{"formula": "cubic Ta6RhSn", "sg": "Pm-3", "xc": "r²SCAN", "PDOS(E_F) of tantalum 5d orbitals per eV per atom of Ta": 1.05, "PDOS(E_F) of rhodium 4d orbitals per eV per atom of Rh": 0.59, "PDOS(E_F) of tin 5s orbitals per eV per atom of Sn": 0.044, "PDOS(E_F) of tin 5p orbitals per eV per atom of Sn": 0.22}
{"formula": "RbLaSe4", "sg": "P4/nbm", "xc": "r²SCAN+rVV10", "calculated minimum direct band gap [eV]": 1.66}